{"formula": "KY(C₂O₄)₂·4H₂O", "sg": "I4₁/a", "xc": "r²SCAN+rVV10", "formation energy from the elements [eV per atom]": -1.53}
{"formula": "CoAs₂F₁₂", "sg": "P1̄", "xc": "r²SCAN+U+rVV10", "formation energy from the elements [eV per atom]": -2.30}
{"formula": "GaMnFe₂", "sg": "Fm3̄m", "xc": "BEEF-vdW", "formation energy from the elements [eV per atom]": -0.04}
{"formula": "Fe₂ThB₂", "sg": "I4/mmm", "xc": "DFT-r2SCAN", "formation energy from the elements [eV per atom]": -0.28}
{"formula": "Zr2Ta2CoIrSi4", "sg": "C222", "xc": "MACE-MPA-0 (machine-learned potential)", "formation energy from the elements [eV per atom]": -0.57}
{"formula": "Cu₃ScLa", "sg": "Cmcm", "xc": "DFT-r2SCAN", "formation energy from the elements [eV per atom]": -0.18}
{"formula": "NbLiO₃", "sg": "R3m", "xc": "RPA@r²SCAN", "formation energy from the elements [eV per atom]": -2.60, "experimental value": "NbLiO3 (hexagonal, R3c): formation enthalpy -1365.2 kJ/mol, or -2.8299 eV/atom (298 K)"}
{"formula": "BiLi₇S₂", "sg": "I4₁/amd", "xc": "r²SCAN+rVV10", "formation energy from the elements [eV per atom]": -1.07}
{"formula": "ordered Ba₀.₅Sr₀.₅Mg₂", "sg": "Imm2", "xc": "DFT (LDA)", "remark": "doubtful: it includes the strain energy of another functional's geometry", "formation energy from the elements [eV per atom]": -0.03}
{"formula": "MnH2Cl4", "sg": "C2/m", "xc": "r²SCAN+U+rVV10", "formation energy from the elements [eV per atom]": -1.01}
{"formula": "InAsTe₃", "sg": "P2₁/m", "xc": "optB86b-vdW", "formation energy from the elements [eV per atom]": -0.13}
{"formula": "PdRh2S4", "sg": "Fd-3m", "xc": "DFT-r2SCAN", "formation energy from the elements [eV per atom]": -0.53}
{"formula": "Mg4CuGa", "sg": "I422", "xc": "DFT-HSE06", "formation energy from the elements [eV per atom]": -0.11}
{"formula": "GaCuTeSe", "sg": "R3m", "xc": "r²SCAN+rVV10", "formation energy from the elements [eV per atom]": -0.33}
{"formula": "Sn₂Ru₂La₂C", "sg": "C2/m", "xc": "DFT-r2SCAN", "formation energy from the elements [eV per atom]": -0.60}
{"formula": "CoNaRbO₃", "sg": "C2/c", "xc": "r²SCAN+U", "formation energy from the elements [eV per atom]": -1.39}